DFT results

- PtFeSi₂ (P2₁, No. 4): PET-OMat-S (machine-learned potential) unit cell volume (8 atoms) 101.2 Å³
- CoFe₂MnB₄ (Pm, No. 6): r²SCAN unit cell volume (8 atoms) 64.32 Å³
- Co₂Cr₃Si (Fd3̄m, No. 227): GGA-PBE volume of the conventional unit cell 1108 Å³, number of atoms in the cell 96
- HfTi2O6 (P-3m1): MACE-MPA-0 (machine-learned potential) conventional cell volume 89.09 Å³, number of atoms in the cell 9
- AlMoN (P4/nmm, No. 129): PET-MAD-S 1.6 (machine-learned potential) unit cell volume (6 atoms) 74.13 Å³, volume per atom 12.36 Å³
- scandium(III) sulfide (Fddd, No. 70): r²SCAN conventional cell volume 1708 Å³, number of atoms in the cell 80
- MoNaF₆ (C2/m, No. 12): r2SCAN+U cell volume 264.6 Å³, number of atoms in the cell 16
- Y2GeSiO7 (Cm): r²SCAN unit cell volume 298.3 Å³, number of atoms in the cell 22
- InNb₃C (Cmcm, No. 63): r²SCAN cell volume (Z = 4) 327.1 Å³
- NiTi(PO4)2 (Pnnm): r2SCAN+U volume of the unit cell 259.2 Å³, number of formula units Z 2
- C10H10AgClN4O4S (P21212): r2SCAN+rVV10 unit-cell volume (Z = 2) 653.5 Å³, volume per atom 10.54 Å³
- ordered WS₀.₅Se₁.₅ (Pmc2₁, No. 26): PBE+D3(BJ) unit cell volume (12 atoms) 231.4 Å³
- Na₂SiP₂ (Ibam, No. 72): r²SCAN volume of the unit cell 435.0 Å³, number of formula units Z 4
- In₂CuLiTe₄ (I4̄, No. 82): PET-OMAD-S (machine-learned potential) volume of the unit cell 494.2 Å³, number of formula units Z 2, volume per atom 30.89 Å³
- InSiS₃ (R3̄, No. 148): r2SCAN+rVV10 unit cell volume (hexagonal axes) 652.2 Å³, number of formula units Z 6, volume per atom 21.74 Å³
- phenacite-type lithium molybdate: LAK conventional cell volume (hexagonal axes) 1690 Å³, number of formula units Z 18